Calculated properties

r2SCAN meta-GGA predicts that rhombohedral Sr₂Au₃Ge [R3̄m] ((0001)-plane biaxial strain: +1.5%, cell clamped out of plane) has a lowest zone-centre optic mode frequency (negative when imaginary) of 27.65 cm⁻¹.
r2SCAN with HSE06 band edges predicts that O substituting for As (OAs) in tetragonal MgAs₄ [P4₁2₁2] (8b site (0.02, 0.9, 0.13), under growth conditions most favorable to the defect) has a charge-state +1 formation energy (EF at the VB maximum) of 2.92 eV, a charge-state 0 formation energy (EF at the VB maximum) of 3.18 eV and a charge-state -1 formation energy (EF at the VB maximum) of 3.88 eV.
DFT (PBEsol) gives tetragonal Al₂SiTe [I4̄2d] a bulk elastic modulus of 57 GPa.
r2SCAN meta-GGA gives AuZnIn [F-43m] a reflectance at a wavelength of 450 nm of 61 %, a reflectance at a wavelength of 550 nm of 68 %, a reflectance at a wavelength of 633 nm of 81 % and a reflectance at a wavelength of 650 nm of 82 %.
r2SCAN meta-GGA gives Au4GaSn [Cmc21] an ε1 at 633 nm of -24 and an absorptive part ε2 of the complex permittivity for 633 nm light of 18.
r2SCAN meta-GGA gives cubic ScPtZn₂ [Fm3̄m] an ε1 at 633 nm of 2.7 and an absorptive part ε2 of the complex permittivity for 633 nm light of 23.
r2SCAN meta-GGA predicts that monoclinic K₄OsO₅ [C2] has a density ρ of 3.90 g/cm³, a decomposition energy (negative if stable) of 24 meV atom⁻¹ and a cohesion energy of 4.12 eV/atom.
r2SCANh gives tetragonal CuAl₂PN₄ [I4̄2m] a calculated minimum direct band gap of 3.84 eV, a density ρ of 4.29 g/cm³ and a decomposition energy (negative if stable) of -51 meV atom⁻¹.
Boltzmann equation in PET-MAD, on a structure that the potential relaxed and DFT didn't predicts that orthorhombic LaSiP₂H [Pca2₁] (temperature: 300) has an average lattice thermal conductivity at 300 K from the Boltzmann transport equation with a machine-learned potential of 7.31 W/(m·K), a maximum directional lattice thermal conductivity κ_lat at T = 300 K (BTE with MLIP force constants) of 10.21 W/(m·K), a LTC in the most thermally resistive direction at 300 K from the phonon Boltzmann equation with MLIP force constants of 3.95 W/(m·K), a highest-to-lowest directional ratio of lattice thermal conductivity κl at 300 K obtained by solving the BTE with a machine learning potential (MLP) of 2.59, a mean phonon thermal conductivity κph at 300 K for isotopically pure material (Boltzmann transport, machine-learned force field) of 7.34 W/(m·K) and a mean relative phonon linewidth at 300 K (BTE, machine-learning potential) of 1.17 %.
r2SCAN+rVV10 gives triclinic C₂₄H₃₀Ho₂O₁₈P₆ [P1̄] a ratio of bulk modulus to shear modulus of 2.04, a P-wave velocity VP of 3.69 km/s, a shear wave velocity of 2.01 km/s, an average sound velocity of 2.24 km/s, a θD of 309 K and a minimum phonon thermal conductivity of 0.92 W/(m·K).
dielectric-dependent PBE0 gives the La₀.₇Lu₀.₃O₁.₀₉N₀.₂₇/GaN interface (remark: a learned potential made the glass) a calculated gate dielectric bandgap of 3.497 eV.
r2SCAN+U gives Mg30ZnVO32 [P4/mmm] an electron effective mass mn* (density of states) of 0.26 m0, an effective density of states in the conduction band at 300 K of 3.4e+18 cm^-3, an energy difference from the first conduction band to the next with the same spin of 1.62 eV, a separation between Ec↑ and Ec↓ of 0.04 eV, a hole DOS effective mass of 26 m0 and an effective density of states for holes at T = 300 K of 3.3e+21 cm^-3.
r2SCAN+rVV10 with HSE06 band edges predicts that As substituting for Se (AsSe) in 2H-MoSe₂ (at the chemical potential limit most favorable to the defect) (remark: The perfect crystal gains by a distortion that a defect or a carrier set off in another calculation, so it is probably unstable at 0 K, and these numbers are for the undistorted form) has a midgap formation energy of 0.38 eV.
r2SCAN meta-GGA gives orthorhombic FeC₂ [Cmmm] (with the lattice vectors of FeB₂) a calculated band gap of 0.00 eV.
r2SCAN+U+rVV10 gives trigonal CsMgCrCl₆ [P312] an E above hull of 37 meV atom⁻¹ and a density ρ of 2.64 g/cm³.
r2SCAN meta-GGA predicts that Mg2SnO4 [Pbam] has a bulk elastic modulus of 149 GPa.
DFT (PBEsol) gives orthorhombic In₂Al₂P₃As [Amm2] a lowest zone-centre optic mode frequency (negative when imaginary) of 52.65 cm⁻¹, an average κL at 300 K of 23.46 W/(m·K) and a κl,avg (300 K, no isotope scattering) of 23.51 W/(m·K).
r2SCAN+rVV10 predicts that monoclinic BaFe₂Se₃ [Pm] (calculated at 300 K) has a median phonon group velocity (heat-carrying modes, κ_max direction) of 0.99 km/s and a median heat-carrier lifetime in the most thermally conductive direction of 1.5 ps.
r2SCAN meta-GGA predicts that tetragonal LaCu₂Sn₂ [P4/nmm] (remark: has imaginary modes) has a wavenumber of the most imaginary phonon mode of -18 cm⁻¹ and a phonon cutoff frequency of 213 cm⁻¹.
r2SCAN shifted to the HSE06 gap predicts that Sr7Ca2Al3O12F3 [P1] has a RI (long-wavelength limit) of 1.75, an electronic contribution to the dielectric constant of 3.08, a 589 nm refractive index of 1.78, a long-wavelength Δn of 0.008, a birefringence value (Δn) at λ = 589 nm of 0.009 and a constringence of 53.
r2SCAN+rVV10 predicts that Ba3O2At2 [C2/m] has an E(VB) − E(VB−1) of 0.43 eV.
r2SCAN meta-GGA predicts that cubic ScIn₇ [Fm3̄m] has a bulk elastic modulus of 52 GPa.
r2SCAN meta-GGA gives tetragonal MgPtAu₂ [P4/mmm] a rigidity modulus of 56.6 GPa, an E of 151 GPa, a negative ratio of transverse to axial strain of 0.34, a density ρ of 15.6 g/cm³, an inverse volume compressibility of 155 GPa and a universal elastic anisotropy index of 0.54.
r2SCAN meta-GGA predicts that SrSiO3 [P212121] has an E(VB) − E(VB−1) of 0.00 eV.
r2SCAN with HSE06 band edges gives a Zn vacancy defect (VZn) in monoclinic ZnRhF₅ [C2/c] (at the chemical potential limit most favorable to the defect) (remark: further charges may be stable) a charge-state -1 formation energy (EF at the VB maximum) of 1.85 eV and a charge-state -2 formation energy (EF at the VB maximum) of 3.81 eV.
r2SCAN shifted to the HSE06 gap + spin-orbit coupling gives monoclinic YBi₂S₄Cl [C2/m] a n(589 nm) at 8° from the a axis of 3.16, a refractive index at 589 nm nearly normal to the ab plane of 3.42 and an index of refraction along b at a wavelength of 589 nm of 3.44.
PET-OMat-S (machine-learned potential) gives orthorhombic Ba₂Fe₃O₅ [Cmmm] (remark: doubtful: it relaxed to a cell whose proportions differ from the given one's by over 8%) a lowest zone-centre optic mode frequency (negative when imaginary) of -99.51 cm⁻¹.
r2SCAN+U predicts that brownmillerite Ca₂Cr₂O₅ has a rigidity modulus of 66.2 GPa, an E of 171 GPa, a negative ratio of transverse to axial strain of 0.30, a density ρ of 3.98 g/cm³, an inverse volume compressibility of 139 GPa and a universal elastic anisotropy index of 0.20.
r2SCAN with HSE06 band edges gives a native O interstitial (Oᵢ) in rhombohedral Ba₄Nb₂TeO₁₂ [R3m] (at the chemical potential limit most favorable to the defect) (remark: further charges may be stable) a charge-state +4 formation energy (EF at the VB maximum) of -0.40 eV, a charge-state +3 formation energy (EF at the VB maximum) of -0.11 eV, a charge-state +2 formation energy (EF at the VB maximum) of 0.55 eV, a charge-state +1 formation energy (EF at the VB maximum) of 1.28 eV, a charge-state 0 formation energy (EF at the VB maximum) of 2.50 eV and a charge-state -1 formation energy (EF at the VB maximum) of 5.05 eV.
r2SCAN meta-GGA gives orthorhombic SrFe₂PN [Cmcm] a ρλ figure of merit along the worst transport axis of 241 ×10⁻¹⁶ Ω m².
r2SCAN+rVV10 predicts that monoclinic C₅H₉Cl₅MoNO₂ [P2₁] has an elastic constant C46 of 1.3 GPa.
r2SCAN+U gives trigonal Tl₃Zn₂MnF₉ [P3̄m1] an avg. Bader vol. (Tl) of 24.5 Å³, an avg. Bader vol. (Zn) of 8.5 Å³, an avg. Bader vol. (Mn) of 9.7 Å³ and an avg. Bader vol. (F) of 12.9 Å³.